DFT results

Pd₃SbO₈ [R-3m, #166] by r2SCAN => interband ε2 (0.5 eV) 13, interband ε2 (0.75 eV) 2.4, interband ε2 (1 eV) 0.52, interband ε2 (1.25 eV) 0.42, interband ε2 (1.5 eV) 0.12, interband ε2 (2 eV) 0.91
Y₆Zn₂₃C [Fm-3m, #225] by r2SCAN => interband ε2 (0.5 eV) 56, interband ε2 (0.75 eV) 37, interband ε2 (1 eV) 42, interband ε2 (1.25 eV) 39, interband ε2 (1.5 eV) 32, interband ε2 (2 eV) 25
Ti₃Co₂In₃ [P-62m, #189] by r2SCAN => interband ε2 (3 eV) 17, interband ε2 (5 eV) 10
Mg₅Pd₄Ga [P4/mmm, #123] by r2SCAN => interband ε2 (0.5 eV) 121, interband ε2 (0.75 eV) 47, interband ε2 (1 eV) 26, interband ε2 (1.25 eV) 16, interband ε2 (1.5 eV) 13, interband ε2 (2 eV) 11
HfRh [Immm, #71] by r2SCAN => interband ε2 (3 eV) 12, interband ε2 (5 eV) 15
Sc₃CNS [P-3m1, #164] by r2SCAN => interband ε2 (0.5 eV) 8.3, interband ε2 (0.75 eV) 10, interband ε2 (1 eV) 4.5, interband ε2 (1.25 eV) 5.8, interband ε2 (1.5 eV) 9.4, interband ε2 (2 eV) 6.1
Mg₃Pt₁₂Bi [P4/mmm, #123] by r2SCAN => interband ε2 (0.5 eV) 66, interband ε2 (0.75 eV) 35, interband ε2 (1 eV) 34, interband ε2 (1.25 eV) 39, interband ε2 (1.5 eV) 44, interband ε2 (2 eV) 32
W5Mo4Cr [P4/mmm] by r2SCAN => interband ε2 (0.5 eV) 123, interband ε2 (0.75 eV) 71, interband ε2 (1 eV) 41, interband ε2 (1.25 eV) 31, interband ε2 (1.5 eV) 27, interband ε2 (2 eV) 23
YBi₂ [I4/mcm, #140] by r2SCAN+rVV10 => interband ε2 (0.5 eV) 25, interband ε2 (0.75 eV) 14, interband ε2 (1 eV) 13, interband ε2 (1.25 eV) 15, interband ε2 (1.5 eV) 15, interband ε2 (2 eV) 16
PdGaSb [P4₂/mmc, #131] by r2SCAN => interband ε2 (0.5 eV) 36, interband ε2 (0.75 eV) 36, interband ε2 (1 eV) 32, interband ε2 (1.25 eV) 28, interband ε2 (1.5 eV) 32, interband ε2 (2 eV) 19
Y6Mg5Ge [Cmmm] by r2SCAN => interband ε2 (0.5 eV) 39, interband ε2 (0.75 eV) 24, interband ε2 (1 eV) 25, interband ε2 (1.25 eV) 25, interband ε2 (1.5 eV) 25, interband ε2 (2 eV) 17
Zr₃NiPd₂Zn₃ [P-62m, #189] by r2SCAN => interband ε2 (3 eV) 14, interband ε2 (5 eV) 7.5